{"compound": "Ta₂Ru", "space_group": "#123", "method": "PBEsol+DMFT", "maximum dynamically screened moment of a d shell in the paramagnetic state [μB]": 0.132, "largest instantaneous d-shell magnetic moment [μB]": 1.509, "mass enhancement factor": 1.087}
{"compound": "Cu₂AlSe₃", "space_group": "#9", "method": "r²SCAN", "lowest antisite pair formation energy [eV]": 0.11}
{"compound": "BiCuIrO6", "space_group": "Pc", "method": "r²SCAN+U", "Cu quadrupolar coupling magnitude [MHz]": 107, "highest Cu NQR frequency [MHz]": 60.3}
{"compound": "Sc₄NTe₃", "space_group": "#65", "method": "HSE", "theoretical bandgap [eV]": 0.0}
{"compound": "P-421m BaS3(001) on Fm-3m KBr(100)", "method": "r²SCAN+rVV10 with HSE06 band edges", "valence band offset ΔEv (positive if lower in KBr) [eV]": 0.00, "conduction band offset ΔEc (positive if lower in KBr) [eV]": -3.06}
{"compound": "Sc₄SnC₂Se", "space_group": "#187", "method": "r²SCAN", "N(EF) including spin-orbit coupling [per eV per atom]": 0.20}
{"compound": "Ca3GaN3", "space_group": "P63/m", "method": "r²SCAN + spin-orbit coupling", "remark": "The undoped crystal's own electrons and holes change the coefficient by 10 μV/K or more up to 10¹⁸ per cm³ at 900 K, and the second set's often at heavier doping and lower temperature too. Those values hang on the gap, and on giving electrons and holes the same relaxation time. r2SCAN usually makes a gap too narrow. HSE06 gives these bands a gap of 1.86 eV", "intrinsic electrical conductivity divided by the relaxation time at 900 K [×10¹⁸ per Ω m s]": 0.0041}
{"compound": "V₂Ru", "space_group": "#139", "method": "HSE12s", "electronic DOS in a window of about ±0.2 eV centered on the Fermi energy [states/eV per atom]": 0.554, "average electron speed at the Fermi level [10⁵ m/s]": 5.006}
{"compound": "chalcopyrite CuGaTe2", "space_group": "I-42d", "system": "temperature: 300, mass of: Cu, mass: 107.9", "method": "Boltzmann equation in r²SCAN+rVV10, with Cu's mass set to 107.9", "relative coherence contribution to the lattice thermal conductivity at room temperature (BTE, r2SCAN, one element's mass changed) [%]": 1.33, "Γ_4ph/Γ_total of heat-carrying phonons at room temperature (r2SCAN, BTE, mass of one element changed) [%]": 12.6, "phonon mean free path at 50% cumulative lattice thermal conductivity at room temperature (BTE, r2SCAN, one element's mass changed) [nm]": 249.1, "κph,a (300 K, r2SCAN BTE, modified mass for one atomic species) [W/m-K]": 7.79, "r2SCAN lattice thermal conductivity κ_lat in the b direction at room temperature from the Boltzmann transport equation with one element's mass altered [W/m-K]": 7.79, "κph ∥ c (300 K, phonon BTE, DFT-r2SCAN, modified mass for one element) [W/m-K]": 7.97}
{"compound": "Li2PaBr6", "space_group": "P-31m", "method": "r²SCAN+rVV10", "saturation magnetization [T]": 0.045}
{"compound": "LiY₃Te₄", "space_group": "#166", "method": "r²SCAN+rVV10", "volume [Å³/atom]": 29}
{"compound": "PbGeSi₆", "space_group": "#38", "method": "HSE", "remark": "doubtful: it includes the strain energy of another functional's geometry", "E_f [eV per atom]": 0.2}